Computed values

the germanium (001)–Er5Si3 interface was studied in r2SCAN meta-GGA, where its interface energy E_int equals -0.603 J m-2.
the c-BN (110)–zirconium monosilicide interface was studied in r2SCAN meta-GGA, where its interface energy E_int equals 3.18 J m-2.
the silicon (001)–pentatitanium trisilicide interface, with C segregated at the interface was studied in r2SCAN meta-GGA, where its interface energy E_int equals 1.00 J m-2.
the silicon (111)–calcium monosilicide interface was studied in r2SCAN meta-GGA, where its interface energy E_int equals 0.702 J m-2.
Within r2SCAN meta-GGA, TaPt2 on AlGaN2(10-10) is found to have an interface energy E_int of 1.57 J m-2.
the 3C-SiC (001)–CaGe interface was studied in r2SCAN meta-GGA, where its interface energy E_int equals 1.62 J m-2.
Within r2SCAN meta-GGA, the CdZnTe2 (001)–ScRh3 interface is found to have an interface energy E_int of 0.18 J m-2.
Within r2SCAN meta-GGA, Mo3Si on Si(001) is found to have an interface energy E_int of 1.53 J m-2.
Within r2SCAN meta-GGA, the aluminum arsenide (001)–nickel disilicide interface is found to have an interface energy E_int of 0.901 J m-2.
Within r2SCAN meta-GGA, the gallium nitride (0001)–chromium monoboride interface is found to have an interface energy E_int of 2.68 J m-2.
Within r2SCAN meta-GGA, the β-Ga2O3 (100)–HfPt3 interface is found to have an interface energy E_int of 0.12 J m-2.
Within r2SCAN meta-GGA, the silicon (001)–titanium monosilicide interface, with Sn segregated at the interface is found to have an interface energy E_int of 1.56 J m-2.
the O-terminated diamond (110)–tungsten interface was studied in r2SCAN meta-GGA, where its interface energy E_int equals -0.44 J m-2.
Within r2SCAN meta-GGA, the aluminum nitride (0001)–VNi3 interface is found to have an interface energy E_int of 2.81 J m-2.
Within r2SCAN meta-GGA, the silicon (001)–Sr5Si3 interface, with F segregated at the interface is found to have an interface energy E_int of -1.17 J m-2.
Within r2SCAN meta-GGA, Ti2AlN on AlN(0001) is found to have an interface energy E_int of -0.83 J m-2.
Within r2SCAN meta-GGA, the gallium phosphide (001)–Lu3Si5 interface is found to have an interface energy E_int of -0.06 J m-2.
Within r2SCAN meta-GGA, the H-terminated diamond (001)–Zr2Rh interface is found to have an interface energy E_int of 1.78 J m-2.
Within r2SCAN meta-GGA, the gallium nitride (0001)–Ag3Sb interface is found to have an interface energy E_int of 1.46 J m-2.
Within r2SCAN meta-GGA, NiSi2 on Si(111), with segregated Sb is found to have an interface energy E_int of 0.57 J m-2.
Within r2SCAN meta-GGA, the gallium arsenide (001)–VAu2 interface is found to have an interface energy E_int of 0.78 J m-2.
Within r2SCAN meta-GGA, Hf5Ge3 on SiGe(001) is found to have an interface energy E_int of 0.82 J m-2.
Within r2SCAN meta-GGA, the AlGaN2 (0001)–ScPd3 interface is found to have an interface energy E_int of 1.28 J m-2.
TiAl2 on Ge(001) was studied in r2SCAN meta-GGA, where its interface energy E_int equals 0.93 J m-2.
Within r2SCAN meta-GGA, La2Ni3 on ZnO(000-1) is found to have an interface energy E_int of -4.62 J m-2.
the cadmium selenide (000-1)–TiIr3 interface was studied in r2SCAN meta-GGA, where its interface energy E_int equals 0.57 J m-2.
Within r2SCAN meta-GGA, the gallium phosphide (110)–titanium silicon carbide interface is found to have an interface energy E_int of -0.765 J m-2.
PdSn on InGaP2(001) was studied in r2SCAN meta-GGA, where its interface energy E_int equals 0.80 J m-2.
Within r2SCAN meta-GGA, the cadmium sulfide (10-10)–platinum interface is found to have an interface energy E_int of 0.748 J m-2.
Within r2SCAN meta-GGA, the silicon (110)–gadolinium monosilicide interface, with B segregated at the interface is found to have an interface energy E_int of 0.93 J m-2.
the silicon (001)–Pd2As interface was studied in r2SCAN meta-GGA, where its interface energy E_int equals -0.32 J m-2.
the zinc telluride (001)–zirconium monosilicide interface was studied in r2SCAN meta-GGA, where its interface energy E_int equals 0.81 J m-2.